V4Mo3Ru (P4/mmm) by r²SCAN => nearest-neighbour V–Mo distance 2.63 Å, nearest-neighbour V–Ru distance 2.63 Å
LaNi₄Si₄ (I4/m) by r²SCAN => nearest-neighbour Ni–Si distance 2.27 Å, nearest-neighbour La–Ni distance 2.95 Å
Ba₂CeAg₂Se₅ (C2/m) by r2SCAN+rVV10 => nearest-neighbour Ag–Se distance 2.61 Å, nearest-neighbour Ce–Se distance 2.84 Å, nearest-neighbour Ba–Se distance 3.22 Å
YFe₄B₂ (Cmmm) by r²SCAN => nearest-neighbour Fe–B distance 2.14 Å, nearest-neighbour Y–B distance 2.71 Å
Na₄Ce₃NpS₈ (R-3m) by r²SCAN => nearest-neighbour Np–S distance 2.83 Å, nearest-neighbour Ce–S distance 2.86 Å, nearest-neighbour Na–S distance 2.97 Å
ScHfZr₁₄ (Amm2) by r²SCAN => nearest-neighbour Sc–Zr distance 3.04 Å, shortest Zr–Zr distance 3.04 Å, nearest-neighbour Hf–Zr distance 3.07 Å
In₆Bi (R-3) by r²SCAN => shortest Bi–Bi distance 3.16 Å, shortest In–In distance 3.16 Å
KNa₂O(OH) (I4mm) by r²SCAN => nearest-neighbour O–H distance 1.00 Å, nearest-neighbour Na–O distance 2.27 Å, nearest-neighbour K–O distance 3.08 Å